Computed values

r2SCAN predicts that orthorhombic BaSi₂ has a net magnetisation per formula unit of 0.00 μB.